| Crystal | Symmetry | Case | Theory | Result |
|---|---|---|---|---|
| Ra2LaIrO6 (radium lanthanum iridium oxide) | Fm-3m | - | DFT (r2SCAN) | magnetic moment per atom 0.2 μ_B/atom |
| C9H12Cl2NO4P | P-1 | - | r2SCAN+rVV10 | mean Bader charge on carbon atoms 0.27 e; mean Bader charge on hydrogen atoms 0.18 e; mean Bader charge on phosphorus atoms 3.44 e; mean Bader charge on oxygen atoms -1.37 e; mean Bader charge on nitrogen atoms -1.28 e; mean Bader charge on chlorine atoms -0.63 e |
| AuY4C2Sb | P-6m2 | - | DFT (r2SCAN) | interband ε2 averaged over 800–2500 nm 15 |
| Be4CdTe5 (beryllium cadmium telluride) | I-4m2 | uniaxial strain ∥ [001]: +1.6% | PET-OMat-S (machine-learned potential) | cell volume per atom 25 Å³ per atom |
| NbSrO2N | Ima2 | electrons in the conduction band | r2SCAN + spin-orbit coupling | (PF/τ)_max (300 K) 7.2 ×10¹⁰ W/(m K² s); (PF/τ)_max (600 K) 26 ×10¹⁰ W/(m K² s); (PF/τ)_max (900 K) 49 ×10¹⁰ W/(m K² s) |
| SnS2 (tin sulfide) | R-3m | (10-10) in-plane biaxial strain of +0.5% | r2SCAN+D3(BJ) | εzz (z normal to the (10-10) plane) -0.169 % |
| Nd2InGe2 (neodymium indium germanide) | P4/mbm | - | DFT (r2SCAN) | average Bader volume per Nd atom 21.7 Å3; average Bader volume per In atom 28.7 Å3; average Bader volume per Ge atom 26.0 Å3 |
| BaCaMgCl6 (barium calcium magnesium chloride) | P-31c | - | r2SCAN+rVV10 shifted to the HSE06 gap | direct absorption onset at α = 1 μm⁻¹ 7.07 eV; theoretical optical absorption onset relative to Eg 0.13 eV; direct absorption onset at α = 10 μm⁻¹ 7.45 eV; α at 589 nm (direct transitions only) 0.00 per μm; ideal solar cell efficiency for a 0.5 μm thick absorber with direct absorption only 0.0 % |